According to r2SCAN meta-GGA, SrCaSn<sub>2</sub>O<sub>6</sub> in Imm2, #44 has a unit cell volume of 259.5 Å³ and a number of formula units Z of 2.